First-principles data

When Cu1 O10 U3 (P-1) is calculated with r²SCAN, the shear modulus is 41.4 GPa, the Young's modulus is 108 GPa, the Poisson ratio is 0.31, the density is 7.56 g/cm³, the hydrostatic bulk modulus is 84.1 GPa and the universal anisotropy index is 3.2.
When Au4 In3 Sb1 (Cmmm) is calculated with r²SCAN, the density of states within about 0.2 eV of the Fermi level is 0.378 states/eV per atom.
When Ba6 S1 Se3 Te2 (C2/m) (at 600 K) is calculated with r2SCAN+rVV10, the frequency below which heat is carried (50%) is 36 cm-1 and the frequency below which heat is carried (90%) is 77 cm-1.
When Ag3 Au1 Ca2 In2 (P-4m2) is calculated with MACE-MPA-0 (machine-learned potential), the volume is 22.0 Å³ per atom.
We ran r²SCAN on the (110) surface of Sc5Co4Ni (P4/mmm) (ending in Sc5Co4Ni over Sc5Co4Ni) and found that its work function is 4.02 eV.
When a (310) slab of Ge3 Pa4 (I-43d) is calculated with GGA-PBEsol, the surface energy is 1.50 J/m².
When Al1 Nd1 Pt1 (Pnma) is calculated with r²SCAN, the mean energy of a set of vacancies is 1.54 eV.
When Ba3Cu3Sc4O12 (I4/mcm) (at 300 K) is calculated with r²SCAN, the frequency below which heat is carried (50%) is 54 cm-1 and the frequency below which heat is carried (90%) is 316 cm-1.
When In3 Pd12 W1 (P4/mmm) is calculated with r²SCAN, the electrons per atom (filled shells, W 5d) is 4.6, the band centre from the Fermi level (filled shells, W 5d) is -3.63 eV, the electrons per atom (filled shells, Pd 4d) is 9.3, the band centre from the Fermi level (filled shells, Pd 4d) is -2.87 eV, the electrons per atom (filled shells, In 5s) is 1.1 and the band centre from the Fermi level (filled shells, In 5s) is -5.92 eV.
When In3 La3 Pd2 Rh1 (P-62m) is calculated with r²SCAN, the interband ε2 (0.5 eV) is 86, the interband ε2 (0.75 eV) is 38, the interband ε2 (1 eV) is 29, the interband ε2 (1.25 eV) is 23, the interband ε2 (1.5 eV) is 17 and the interband ε2 (2 eV) is 14.
We ran Meep, on r2SCAN on C1 Ti2 (P42/mnm) and found that its wire-grid extinction ratio at 365 nm is 28.5 dB and its wire-grid transmittance at 365 nm is 65 %.
We ran r2SCAN+rVV10 on GaSiSb (P-42m) and found that its volume is 25.4 Å³ per atom.
We ran r²SCAN on Y2CrMnSi2C (Cm) and found that its bulk modulus is 105 GPa.
We ran r2SCAN+rVV10 shifted to the HSE06 gap on Ba2 Bi1 Br1 (R-3m) and found that its refractive index at long wavelengths is 2.63, its electronic permittivity is 6.90, its refractive index at 589 nm is 3.03, its birefringence at long wavelengths is 0.021, its birefringence at 589 nm is 0.145 and its onset of direct absorption at 1 per μm is 1.45 eV.
We ran r²SCAN on Hf4 N4 Zr1 (I4/m) and found that its interband ε2 (3 eV) is 8.7 and its interband ε2 (5 eV) is 4.5.
When La2 Rh2 Sn3 (C2/m) is calculated with r²SCAN (remark: metallic, and in good metals electrons carry most of the heat), the bulk over shear modulus is 2.86, the longitudinal sound speed is 3.95 km/s, the transverse sound speed is 1.93 km/s, the mean sound speed is 2.17 km/s, the Debye temperature is 225 K and the minimum lattice thermal conductivity is 0.53 W/(m K).